First-principles data

| Formula | Space group | Functional | Remark | net magnetic moment μ [μ_B/atom] |
|---|---|---|---|---|
| InGa2AsTe3 | Cm | r²SCAN+rVV10 | - | 0.00 |
| LuFeNiH<sub>6</sub> | F-43m, no. 216 | r2SCAN | - | 0.00 |
| Al<sub>3</sub>BO<sub>6</sub> | Cm, no. 8 | r2SCAN | - | 0.00 |
| MgCoAs | Pnma, no. 62 | PBEsol | the magnetic order is undecided | 0.00 |
| ZnBeSe<sub>2</sub> | I-42d, no. 122 | r2SCAN | - | 0.00 |
| Y4Rh4Si7 | Imm2 | r2SCAN | - | 0.00 |
| Cs<sub>4</sub>UO<sub>5</sub> | I4/m, no. 87 | r²SCAN+rVV10 | - | 0.00 |
| Cs2CuSbCl6 | Fm-3m | r²SCAN+rVV10 | - | 0.00 |
| thallium tricyanomethanide (TlC<sub>4</sub>N<sub>3</sub>) | R-3c, no. 167 | r2SCAN | - | 0.00 |
| α-Na<sub>2</sub>MgPb | - | PBEsol | - | 0.00 |
| SrTiN<sub>2</sub> | P2<sub>1</sub>/c, no. 14 | r2SCAN | - | 0.00 |
| chalcopyrite BeCN<sub>2</sub> | I-42d, no. 122 | r²SCAN+rVV10 | - | 0.00 |
| berlinite (AlPO4) | P3121 | r2SCAN | - | 0.00 |
| Rb2CuSb | Cmcm | PBE | - | 0.00 |
| cadmium gallate spinel | - | r²SCAN+rVV10 | - | 0.00 |
| MgZrN2 | R-3m | HSE06 | - | 0.00 |
| KBaVO<sub>4</sub> | Pnma, no. 62 | r2SCAN | - | 0.00 |
| Tl3La2Br15 | R32 | r2SCAN | - | 0.00 |
| Ca<sub>2</sub>ThSb<sub>2</sub>I<sub>2</sub> | R-3m, no. 166 | r²SCAN+rVV10 | - | 0.00 |
| AuSiAs | R3m, no. 160 | r²SCAN+rVV10 | - | 0.00 |
| Gd<sub>2</sub>Ir<sub>7</sub> | R-3m, no. 166 | r2SCAN | - | 1.53 |
| Tl<sub>2</sub>ZnGeTe<sub>4</sub> | I-42m, no. 121 | r²SCAN+rVV10 | - | 0.00 |
| Ba3MnO4 | Pmn21 | r²SCAN+rVV10 | - | 0.00 |
| MoNiB<sub>2</sub> | Pnma, no. 62 | r2SCAN | - | 0.00 |
| BaCo2Ge2O7 | C2/c | r2SCAN | the magnetic order is undecided | 0.00 |
| NaBa2GdTe4 | I4/mmm | r²SCAN+rVV10 | - | 0.00 |
| Hf<sub>2</sub>CoP | P2<sub>1</sub>/m, no. 11 | r2SCAN | - | 0.00 |
| LaAlSi<sub>2</sub> | P-3m1, no. 164 | r2SCAN | - | 0.00 |
| Ti<sub>2</sub>OsIr | P4/mmm, no. 123 | r2SCAN | - | 0.00 |
| SrGe2O5 | P-1 | r2SCAN | - | 0.00 |
| indium(III) sulfide (In<sub>2</sub>S<sub>3</sub>) | Fddd, no. 70 | r²SCAN+rVV10 | - | 0.00 |
| Hf<sub>2</sub>MoB<sub>6</sub> | R-3m, no. 166 | r2SCAN | - | 0.00 |